Computed values

## Sr2HgP2 (I4/mmm)
r2SCAN0 results
cell volume (10 atoms): 311.0 Å³

## wurtzite magnesium selenide (P63mc)
LAK results
unit cell volume (4 atoms): 106.2 Å³

## Ti3Ni4Si4 (Immm)
r²SCAN results
unit cell volume (Z = 2): 281.4 Å³
volume per atom: 12.79 Å³

## AgAlSeS (I212121)
GGA-PBEsol results
unit-cell volume: 356.3 Å³
number of atoms in the cell: 16
volume per atom: 22.27 Å³

## Ba2MgCdZn2Se6 (C2/m)
LDA results
cell volume V (24 atoms): 579.3 Å³

## Nb5Fe4P4 (I4/m)
r²SCAN results
unit cell volume: 355.2 Å³
number of atoms in the cell: 26
volume per atom: 13.66 Å³

## Ba2WAlO6 (Fm-3m)
GGA-PBEsol results
volume of the unit cell: 490.7 Å³
number of atoms in the cell: 40

## Au3InSnBi (R3)
HSE results
unit cell volume (hexagonal axes): 421.3 Å³
number of atoms in the cell: 18
volume per atom: 23.41 Å³

## Ge2Sn5C (Amm2)
GGA-PBEsol results
unit-cell volume (16 atoms): 428.3 Å³

## B2 cobalt aluminide
SevenNet-0 (machine-learned potential) results
cell volume (2 atoms): 23.27 Å³

## RuNiCo3 (I4mm)
PET-OMat-S (machine-learned potential) results
cell volume: 116.2 Å³
number of formula units Z: 2

## RuCo7 (Amm2)
GGA-PBE results
conventional cell volume (16 atoms): 179.9 Å³
volume per atom: 11.25 Å³

## Ga4BAs4Sb (R3m)
SevenNet-0 (machine-learned potential) results
unit cell volume (hexagonal axes, Z = 3): 673.8 Å³
volume per atom: 22.46 Å³

## AlB2-type manganese diboride
revPBE+D3 results
cell volume (3 atoms): 22.14 Å³

## Eu3Ta2N6 (I4/mmm)
r²SCAN results
volume of the unit cell: 319.2 Å³
number of atoms in the cell: 22

## Ba2Au4In2Al (I4/mmm)
r²SCAN results
volume of the unit cell (18 atoms): 467.6 Å³
volume per atom: 25.98 Å³

## InGaN2 (R3m)
MACE-MPA-0 (machine-learned potential) results
unit-cell volume (hexagonal axes): 166.2 Å³
number of atoms in the cell: 12

## YAlO3 (R-3c)
GGA-PBE results
unit cell volume (hexagonal axes): 310.5 Å³
number of formula units Z: 6
volume per atom: 10.35 Å³

## CaPdPO6 (P312)
TM results
volume of the conventional unit cell (9 atoms): 103.2 Å³
volume per atom: 11.46 Å³

## Hf3AlC2 (C2/m)
r²SCAN results
volume of the conventional unit cell (48 atoms): 707.5 Å³

## In3PtAu2 (P4/mmm)
r²SCAN results
unit cell volume: 116.7 Å³
number of formula units Z: 1
volume per atom: 19.45 Å³

## SrSn3 (P63/mmc)
r²SCAN results
unit cell volume: 237.9 Å³
number of atoms in the cell: 8

## Ca2PtCu (Amm2)
r²SCAN results
volume of the unit cell: 184.8 Å³
number of formula units Z: 2

## PdIn2 (R-3m)
HSE results
unit-cell volume (hexagonal axes, 9 atoms): 188.0 Å³

## RbZnAuS2 (Cmme)
MACE-MPA-0 (machine-learned potential) results
unit cell volume: 543.1 Å³
number of formula units Z: 4
volume per atom: 27.16 Å³

## AgAu2TeSe3I (Cm)
GGA-PBEsol results
volume of the conventional unit cell (Z = 2): 430.6 Å³

## MgBePb2P4 (I-4)
r²SCAN results
cell volume: 376.7 Å³
number of formula units Z: 2

## ZrPtS4 (P2/m)
rev-vdW-DF2 results
cell volume V (6 atoms): 122.0 Å³

## Cd2Ru3O8 (C2/m)
HSE results
remark: doubtful
cell volume (26 atoms): 312.0 Å³

## HfVCSi (R3m)
CHGNet 0.3.0 (machine-learned potential) results
unit cell volume (hexagonal axes, 12 atoms): 163.0 Å³
volume per atom: 13.58 Å³

## Hf2TiS4Se2 (P3m1)
r2SCAN+D3(BJ) results
conventional cell volume: 200.5 Å³
number of formula units Z: 1
volume per atom: 22.27 Å³

## InPS3Se (P1)
HSE results
volume of the conventional unit cell (Z = 1): 157.2 Å³